DFT results

1. GaSbO3 (P21/c), temperature: 300, mass of: Sb, mass: 209.0: Boltzmann equation in r2SCAN, with Sb's mass set to 209 coherence fraction κC/(κP + κC) at 300 K from r2SCAN BTE calculations with one element's mass modified 10.51 %, four-phonon contribution to the total scattering rate of heat-carrying phonons at 300 K with one element's mass modified (BTE, r2SCAN) 7.2 %, phonon mean free path at 50% cumulative lattice thermal conductivity at 300 K (BTE, r2SCAN, one element's mass changed) 46.2 nm, BTE-calculated LTC along the a axis at 300 K using r2SCAN with one element assigned a different mass 4.53 W/(m·K), phonon thermal conductivity along the b axis at T = 300 K from r²SCAN Boltzmann transport calculations with the mass of one atomic species modified 4.61 W/(m·K), c-axis lattice thermal conductivity at 300 K from the Boltzmann transport equation in r2SCAN with the atomic mass of one element altered 3.38 W/(m·K)
2. rhombohedral MoSr₃O₆ (R3̄), temperature: 300, mass of: Sr, mass: 40.1: Boltzmann equation in r2SCAN, with Sr's mass set to 40.1 coherence fraction κC/(κP + κC) at 300 K from r2SCAN BTE calculations with one element's mass modified 8.86 %, four-phonon contribution to the total scattering rate of heat-carrying phonons at 300 K with one element's mass modified (BTE, r2SCAN) 3.5 %, phonon mean free path at 50% cumulative lattice thermal conductivity at 300 K (BTE, r2SCAN, one element's mass changed) 44.5 nm, BTE-calculated LTC along the a axis at 300 K using r2SCAN with one element assigned a different mass 5.49 W/(m·K), phonon thermal conductivity along the b axis at T = 300 K from r²SCAN Boltzmann transport calculations with the mass of one atomic species modified 5.49 W/(m·K), c-axis lattice thermal conductivity at 300 K from the Boltzmann transport equation in r2SCAN with the atomic mass of one element altered 4.88 W/(m·K)
3. rhombohedral ThOBr₂ (R3m), temperature: 300, mass of: Br, mass: 35.5: Boltzmann equation in r2SCAN+rVV10, with Br's mass set to 35.5 coherence fraction κC/(κP + κC) at 300 K from r2SCAN BTE calculations with one element's mass modified 1.00 %, four-phonon contribution to the total scattering rate of heat-carrying phonons at 300 K with one element's mass modified (BTE, r2SCAN) 7.0 %, phonon mean free path at 50% cumulative lattice thermal conductivity at 300 K (BTE, r2SCAN, one element's mass changed) 51.0 nm, BTE-calculated LTC along the a axis at 300 K using r2SCAN with one element assigned a different mass 10.52 W/(m·K), phonon thermal conductivity along the b axis at T = 300 K from r²SCAN Boltzmann transport calculations with the mass of one atomic species modified 10.52 W/(m·K), c-axis lattice thermal conductivity at 300 K from the Boltzmann transport equation in r2SCAN with the atomic mass of one element altered 1.85 W/(m·K)